| formula | space group | theory | result |
|---|---|---|---|
| tetragonal Sr4Sb2N | I4/mmm | r2SCAN + spin-orbit coupling | orbital magnetic moment of nitrogen with spins along the a axis -0.004 μB |
| cubic TmAu(110) on bcc W(110) | - | r2SCAN+rVV10 | ideal work of separation 3.43 J m-2; shortest nearest-neighbour distance across the interface 2.85 Å; contact potential -1.51 eV |
| tetragonal TaCu2Al | P4/mmm | r2SCAN | bulk modulus B0 169 GPa |
| orthorhombic Ti4CuGa | Cmmm | r2SCAN | absorption cross section per unit volume of a small sphere in water from 400 to 700 nm 14 μm²/μm³; absorption cross section per unit volume of a small sphere in water from 700 to 1350 nm 3.9 μm²/μm³ |